Simulation summary

At the PBEsol level, In2AsP (Cm) shows a conventional cell volume (8 atoms) of 214.2 Å³. At the PET-OMat-S (machine-learned potential) level, NiPd (No. 187) shows a volume of the conventional unit cell of 26.62 Å³ and a number of formula units Z of 1. At the r2SCAN0 level, matlockite-type barium chlorofluoride (No. 129) shows a unit-cell volume (6 atoms) of 139.3 Å³. According to HSE06, GaNaSiO4 (No. 82) has a conventional cell volume of 191.8 Å³ and a number of formula units Z of 2. At the HSE06 level, Bi6Ca4O13 (No. 38) shows a unit cell volume of 753.0 Å³, a number of formula units Z of 2 and a volume per atom of 16.37 Å³. According to PET-OMAD-S (machine-learned potential), Pb5Si7 (P3m1) (remark: doubtful: it relaxed to a cell whose proportions differ from the given one's by over 8%) has a volume of the conventional unit cell (12 atoms) of 328.4 Å³. According to r2SCAN, Ruddlesden–Popper Ti3Sr4O10 has a cell volume V (34 atoms) of 431.3 Å³ and a volume per atom of 12.69 Å³. According to r2SCAN, Zn3Co5 (No. 65) has a unit cell volume of 188.3 Å³ and a number of formula units Z of 2. At the r2SCAN level, Ga3MoZr (No. 67) shows a cell volume V of 334.0 Å³ and a number of formula units Z of 4. At the r2SCAN level, ThOS (thorium oxide sulfide) (No. 129) shows a cell volume V of 107.1 Å³ and a number of formula units Z of 2. At the PBE+D3 level, Al4PAs3 (No. 8) shows a unit cell volume of 358.8 Å³ and a number of atoms in the cell of 16. At the r2SCAN+D3(BJ)-ATM+SOC level, La3GeS2 (P-3m1) shows a conventional cell volume of 163.6 Å³, a number of formula units Z of 1 and a volume per atom of 27.27 Å³.